DFT results

## tetragonal BaPt₂P₂ (#139)
r²SCAN results
energy above the convex hull: 124 meV atom⁻¹
crystal binding energy relative to isolated atoms: 4.96 eV per atom
DOS at the Fermi level: 0.48 per eV per atom
bare Sommerfeld coefficient: 5.60 mJ/(mol K²)
mass density: 9.40 g cm⁻³
spin-orbit-corrected formation energy per atom: -0.910 eV per atom

## orthorhombic Th₅GeSe₄ (#71)
r2SCAN+rVV10 results
energy above the convex hull: 5 meV atom⁻¹
crystal binding energy relative to isolated atoms: 6.28 eV per atom
DOS at the Fermi level: 0.64 per eV per atom
bare Sommerfeld coefficient: 15.1 mJ/(mol K²)
mass density: 9.74 g cm⁻³
spin-orbit-corrected formation energy per atom: -1.602 eV per atom

## Nb6CoGa (Pm-3)
r²SCAN results
energy above the convex hull: 47 meV atom⁻¹
crystal binding energy relative to isolated atoms: 5.90 eV per atom
DOS at the Fermi level: 1.00 per eV per atom
bare Sommerfeld coefficient: 18.96 mJ/(mol K²)
mass density: 8.51 g cm⁻³

## orthorhombic Zr₃Al₅ (#63)
r²SCAN results
energy above the convex hull: 31 meV atom⁻¹
crystal binding energy relative to isolated atoms: 4.94 eV per atom
DOS at the Fermi level: 0.33 per eV per atom
bare Sommerfeld coefficient: 6.24 mJ/(mol K²)
mass density: 4.63 g cm⁻³